Crystal  Symmetry  Method  Remark  Result  experiment
monoclinic NiCo$_3$ScO$_8$  C2/m  r2SCAN+U  -  ΔH$_f$ -1.56 eV atom⁻¹  -
Na6SnSb  P3m1  r2SCAN  the magnetic order is undecided  total magnetic moment per atom 0.02 μB per atom  -
tetragonal SrCa$_3$Sn$_2$  I$\bar{4}$2d  r2SCAN  -  ρ$_{calc}$ 3.28 g cm⁻³; ΔE vs. competing phases 48 meV/atom; E$_{coh}$ 3.17 eV atom⁻¹  -
rock-salt ZrC  Fm-3m  PBEsol  -  bulk modulus K 237 GPa  bulk modulus 220 GPa (single crystal, 298 K)
NO2  P21/m  HSE06  -  calculated minimum direct energy gap 3.29 eV  -
trigonal MgTi$_2$N$_2$  P$\bar{3}$m1  r2SCAN  -  volume per atom 11.7 Å³ per atom  -
tetragonal Sc$_2$GaSe$_2$F$_5$  I$\bar{4}$m2  HSE06  -  calculated minimum direct energy gap 2.41 eV  -
rhombohedral Cs$_3$Cu$_3$As$_2$  R$\bar{3}$m  PBE  -  ρ$_{calc}$ 4.86 g cm⁻³; ΔE vs. competing phases -12 meV/atom; E$_{coh}$ 2.61 eV atom⁻¹  -
CsCl-type SmZn  -  PBEsol, quasi-harmonic to first order  -  PBEsol coefficient of linear thermal expansion (CLTE) at 300 K, averaged over the three axes 13.0 ppm/°C; average linear thermal expansion coefficient from 300 to 1000 K calculated with PBEsol 13.6 ppm/°C; average Grüneisen parameter at 300 K (PBEsol) 1.30  -
ZrNb  Pm-3m  r2SCAN  -  ρ$_{calc}$ 7.37 g cm⁻³; ΔE vs. competing phases 161 meV/atom; E$_{coh}$ 5.90 eV atom⁻¹; total density of states (TDOS) at E$_F$ 1.37 per eV per atom  -
orthorhombic RhVO$_4$  Pmmn  r2SCAN  -  volume per atom 10.2 Å³ per atom  -
trigonal ZnAl$_3$HfN$_5$  P3m1  r2SCAN  -  ρ$_{calc}$ 5.92 g cm⁻³; ΔE vs. competing phases 16 meV/atom; E$_{coh}$ 5.69 eV atom⁻¹  -
cubic perovskite CsCaF$_3$  -  HSE06@PBE  -  calculated energy band gap 9.38 eV  -
trigonal Ta$_2$Ni$_9$Zn  P$\bar{3}$m1  r2SCAN  -  total magnetic moment per atom 0.00 μB per atom  -
trigonal La$_3$Ni$_{10}$H$_{17}$  P$\bar{3}$1m  PBEsol  -  ρ$_{calc}$ 6.61 g cm⁻³; total density of states (TDOS) at E$_F$ 0.25 per eV per atom  -
4H-SiC, doped with 10^19.5 cm⁻³ Al, grown at 1200 °C with anion share 1  -  Ours   (r2SCAN)  in holes, at the solubility limit  log10 doping limit (cm⁻³) 18.59  -